Calculated properties

When LiTeO2Br (P2_1/m) is calculated with r2SCAN+rVV10, the unit cell volume is 170.6 Å³, the number of atoms in the cell is 10 and the volume per atom is 17.06 Å³.
We ran r²SCAN on Au2GaSi2 (P21/m) and found that its volume of the unit cell (Z = 16) is 1549 Å³.
When TaVC2 (P4/mmm) is calculated with GGA-PBEsol, the volume of the unit cell (4 atoms) is 40.10 Å³ and the volume per atom is 10.02 Å³.
When HgCdSTe (P3m1) is calculated with vdW-DF3-opt2, the unit-cell volume is 122.1 Å³, the number of atoms in the cell is 4 and the volume per atom is 30.52 Å³.